Q: What does PET-MAD-S 1.6 (machine-learned potential) give for Nb₄MoW₃B₄ in No. 8?
A: The unit cell volume (24 atoms) is 309.6 Å³.

Q: What does r2SCAN+rVV10 give for LiBaYBr6 in P-31c?
A: The unit cell volume (Z = 2) is 603.9 Å³.

Task: estimate the r2SCAN result for YCo2Ru2B4 in Pmmn.
Answer: cell volume V (Z = 2) 191.7 Å³

Task: estimate the r2SCAN result for Rh₂AgAu₃Zn₆ in No. 107.
Answer: unit cell volume (Z = 2) 355.8 Å³

Task: estimate the r2SCAN+rVV10 result for ZnInOF₃ in No. 38.
Answer: cell volume V (Z = 2) 150.4 Å³

Task: estimate the r2SCAN+rVV10 result for Ag₂Te₃ in No. 43.
Answer: volume of the conventional unit cell 1194 Å³ and number of formula units Z 8

Q: What does r2SCAN give for Pd₂Cu in No. 164?
A: The unit cell volume (Z = 1) is 41.76 Å³.

Task: estimate the PBEsol+D3(BJ) result for InGaPSb in No. 25.
Answer: unit cell volume 104.0 Å³, number of formula units Z 1 and volume per atom 26.00 Å³

Q: What does r2SCAN give for Ti9O2N8 in P-1?
A: The unit cell volume is 186.6 Å³ and the number of atoms in the cell is 19.

Task: estimate the r2SCAN+rVV10 result for Y8Bi3AsTe4 in R-3m.
Answer: volume of the unit cell (hexagonal axes) 1404 Å³, number of formula units Z 3 and volume per atom 29.24 Å³

Q: What does PET-OMat-S+D3(BJ) (machine-learned potential) give for Ga₃AlIn₂N₆ in No. 157?
A: The unit cell volume (12 atoms) is 151.4 Å³ and the volume per atom is 12.61 Å³.

Task: estimate the PBEsol result for TiAl2 in Cmmm.
Answer: volume of the conventional unit cell (12 atoms) 186.7 Å³